Calculated properties

When LaScMoO6 in #18 is calculated with r²SCAN+rVV10, the unit cell volume is 233.3 Å³ and the number of formula units Z is 2.
When LiPt in #187 is calculated with PBEsol, the volume of the unit cell (2 atoms) is 26.92 Å³.